Computed values

Compound & Symmetry & Case & Theory & Result \\
\hline
C12H10CdN6O3 & P-1 & - & r²SCAN+rVV10 & hole effective mass along [100] 9.3 m_e; hole effective mass at 13° from [01$\bar{1}$] 18 m_e; hole effective mass at 12° from [011] 39 m_e \\
Nb$_6$VFe & I4/mmm & - & r²SCAN + spin-orbit coupling & V orbital moment for magnetization along [110] -0.037 μ_B; orbital moment μ$_L$ of V for spins parallel to the c axis -0.028 μ_B \\
ordered Ga$_{0.5}$Al$_{1.5}$O$_3$ & R$\bar{3}$ & native aluminum interstitial ($\mathrm{Al_{i}}$) & HSE06 & ε(+1/+3) − E$_v$ 5.31 eV; E$_c$ − ε(+1/+3) 1.57 eV \\
EuCm3V4O16 & C222 & - & r2SCAN & effective density of states in the valence band at 300 K 1.2e+21 per cm³; E(VB) − E(VB−1) in the spin channel of the valence-band maximum 0.00 eV; E$_{VBM}$ − E$_{VBM}$(opposite spin) 0.02 eV \\
ordered Ba$_{0.25}$Sr$_{0.75}$CuSb & C2/m & - & r²SCAN+SOC & DOS within ~0.4 eV of E$_F$ 0.171 states/eV per atom \\
MgIr$_3$ & Imm2 & at 3 GPa & PET-OMat-S (machine-learned potential) & softest optical mode frequency at q = 0 (negative if unstable) 127.7 cm-1 \\
ordered W$_{0.5}$Mo$_{0.5}$O$_2$ & Cmmm & at 300 K & r²SCAN+U & κ$_L$,a 26 W/(m K); κ$_{ph}$ ∥ b 27 W/(m K); κ$_L$,c 66 W/(m K) \\
B$_3$N$_2$As & R32 & - & r²SCAN+rVV10 & calculated direct band gap 1.923 eV \\
ScZnIn$_2$ & P4/mmm & - & WC & E$_{form}$ -0.4 eV atom⁻¹ \\
B3N2P & Imm2 & +2.4% biaxial strain in the (100) plane & PBEsol & longest center-to-vertex distance in the P coordination polyhedron 1.957 Å; perpendicular strain ε$_⊥$ along the (100) normal -0.610 % \\
iron chromium sulfide & C2/m & - & PBEsol & softest optical mode frequency at q = 0 (negative if unstable) 121.7 cm-1 \\
NiPt3Al8 & Pm-3m & - & r2SCAN & volumetric mass density 7.175 g/cm³; mean NN distance 2.478 Å; unit cell dimension a 5.838 Å; mean bond length between the Ni site and its 8 nearest neighbours 2.452 Å \\
BiPt$_2$O$_4$ & I4$_1$/a & - & r2SCAN & ρλ along the worst axis 155 ×10⁻¹⁶ Ω m² \\
NbWB & Cmcm & - & r2SCAN & reflectivity at 450 nm 49 %; reflectivity at 550 nm 54 %; reflectivity at 633 nm 54 %; reflectivity at 650 nm 55 % \\
Sb$_{17}$S$_{27}$(010) surface & P1 & terminated by Sb (out of Sb$_3$S$_3$) over 3 S (out of 4 S) and Sb & r²SCAN+rVV10 & workfunction 5.4 eV \\
CaPtAl$_{11}$ & C2/m & - & r2SCAN & Fermi-level DOS including spin-orbit effects 0.37 per eV per atom; cohesive energy per atom with spin-orbit coupling (SOC) 3.84 eV atom⁻¹ \\